{"formula": "Al3 Ba2 Pd2", "sg": "#12", "xc": "DFT (r2SCAN)", "unscreened plasma energy of free electrons [eV]": 3.65, "least unscreened plasma energy over polarisations [eV]": 2.66, "lowest plasmon [eV]": 10.48, "plasmonic quality −ε1/ε2 at 633 nm": 0.28, "sunlight absorbed by an opaque piece [%]": 44, "daylight through a 10 nm film [%]": 37}